| Crystal | Space group | System | Functional | Remark | Result |
|---|---|---|---|---|---|
| monoclinic RhP3O9 | Cc | - | DFT-r2SCAN | - | mean atoms-in-molecules (AIM) basin volume for Rh 11.8 Å^3; mean atoms-in-molecules (AIM) basin volume for P 2.9 Å^3; mean atoms-in-molecules (AIM) basin volume for O 15.2 Å^3 |
| monoclinic InVSbO6 | C2/c | - | r²SCAN+U | - | electron effective mass m* 3.20 m₀ |
| cubic Sr2CaIrO6 | Fm-3m | - | DFT-r2SCAN | - | calculated smallest direct band-gap energy Eg,dir 0.62 eV; calculated Eg^SOC 0.38 eV |
| tetragonal Ca8P5H | I-4 | - | DFT-r2SCAN | - | effective mass of holes in the a–b plane 0.91 m₀; m*h,∥c 1.2 m₀ |
| rhombohedral In2AlCrO6 | R3 | - | r²SCAN+U and HSE06 | - | longitudinal e_max 2.05 C m⁻²; maximum longitudinal piezoelectric strain constant 9.2 pC/N; highest shear-mode piezoelectric charge coefficient 8.1 pC/N; absolute value of the hydrostatic piezoelectric charge coefficient 6.7 pC/N; highest longitudinal piezoelectric coefficient g 60.8 mV m/N; highest electromechanical coupling constant K² (thickness mode) 11.0 % |
| cubic TaFeIrAl | F-43m | - | DFT-r2SCAN | - | Fermi-level DOS including spin-orbit effects 0.28 per eV per atom; spin-orbit-corrected cohesive energy E_coh 6.15 eV atom⁻¹ |
| cubic La21Mn8C12Bi7(100) surface | Fm-3m | outermost layer La5Bi5, subsurface 2 C and, on the other side, outermost layer 2 C, subsurface 4 La | DFT-r2SCAN | - | average surface energy 0.82 J/m²; half the trace of the mean surface stress tensor (tensile positive) 1.0 N/m |
| rhombohedral Hg4ZnSe2Te3(11-20) surface | R3m | 8.9 Å thin film | DFT-HSE06 | - | surface electron affinity (EA) 4.12 eV |
| monoclinic Ca2GaSbO6 | P21/c | - | DFT-r2SCAN | - | shear modulus 90.5 GPa; Young's modulus E 231 GPa; Poisson's ratio 0.28; density ρ 5.33 g cm⁻³; inverse volume compressibility 175 GPa; AU 0.14 |
| orthorhombic Mn3NiRh4 | Pmmm | - | DFT-r2SCAN | - | net magnetization 0.54 Bohr magnetons per atom |
| rhombohedral magnesium sulfide | R3m | O_S, 3a site at x = 0, y = 0, z = 0.53, growth conditions giving the lowest defect formation energy | r²SCAN with HSE06 band edges | - | E_form at the VBM (q = 0) 1.06 eV; E_form at the VBM (q = -1) 5.99 eV |
| La3Ge2S8Cl | C2/c | - | DFT-r2SCAN | - | distance to the convex hull 0.0 meV atom⁻¹; cohesive energy 4.86 eV atom⁻¹; density ρ 4.08 g cm⁻³ |
| monoclinic CdHgSSe | Cm | neutral Vac_S (site 4 of 4), 32-atom supercell | DFT-HSE06 | - | calculated largest energy gap near the Fermi level 1.306 eV; calculated gap between the highest occupied and lowest unoccupied levels 1.306 eV |
| orthorhombic YPt6Cu6 | Immm | - | DFT-r2SCAN | - | enthalpy of formation -0.39 eV atom⁻¹ |
| I4/mmm In(101)/R-3m Sr3V2O8(0001) interface | - | - | r²SCAN+rVV10 | this method failed a lab check: work of separation | work of separation 0.49 J/m² |
| NaPdF3 | P-1 | - | DFT-r2SCAN | - | atomic volume 14.0 Å^3/atom |
| orthorhombic SrGeOS | Pbcm | at T = 600 K | DFT-r2SCAN | - | κ_lat 2.6 W/(m K); κL (isotopically pure) 2.6 W/(m K); lattice thermal conductivity at a grain size of 100 nm 2.0 W/(m K); phonon thermal diffusivity 1.4 mm²/s; isochoric heat capacity per unit volume 1.84 MJ/(m³ K); heat-capacity-weighted mean anharmonic linewidth relative to frequency (%) 4.6 |
| tetragonal Pb3SnSe4 | P4/mmm | - | DFT-r2SCAN | - | wavenumber of the lowest-lying optical phonon at the Brillouin zone centre (negative if imaginary) -64.79 cm-1 |
| monoclinic NbW4Mo | C2/m | at 6 GPa | DFT-PBEsol | without LO-TO splitting | ω_max(Γ) 281 cm-1 |
| tetragonal BaMg6Ga2 | P4/mmm | - | DFT-r2SCAN | - | width of the hyperbolic region 0.00 eV; ⟨ε2^inter⟩ (800–2500 nm) 40 |
| triclinic OsCl4F2 | P-1 | - | r²SCAN+rVV10 | - | F-site Vzz 12.7 ×10²¹ V/m²; quadrupole asymmetry parameter for fluorine 0.10 |
| tetragonal GaSn2Ge | I-42d | - | DFT-r2SCAN | - | unscreened plasma frequency 4.28 eV; r.m.s. Fermi speed 6.38 ×10⁵ m/s; ρ0 × λ 19.2 ×10⁻¹⁶ Ω m²; minimum plasma frequency 4.17 eV; largest principal value of ωp 4.51 eV; resistivity–mean free path product along the best axis 18.1 ×10⁻¹⁶ Ω m² |
| triclinic zirconium dibromide | P-1 | - | DFT-HSE06 | - | ε∞ 5.99; real part of the refractive index 2.45; Δn 0.332; optical reflectivity at photon energies below Eg 0.176; electronic polarisability 12.3 Å³ per formula unit |
| monoclinic La2CoAg | P21/m | ε_[010] = -1.5%, uniaxial | DFT-r2SCAN | - | length of lattice vector a 5.925 Å; b-axis lattice constant 4.478 Å; lattice parameter c 8.170 Å; density ρ 7.290 g cm⁻³; average nearest-neighbour interatomic distance 2.783 Å; minimum first-shell coordination distance d_min of La 2.667 Å |